formula	symmetry	method	cell volume per atom [Å^3/atom]
Mg3Rh2CuIn3	P-62m	MS2	17.3
orthorhombic Ga3B2As5	Imm2	HSE06	18.7
CaTm5MgS8	Immm	PBEsol	20.4
monoclinic AlCsSe3	Cc	PET-OMAD-S (machine-learned potential)	32.0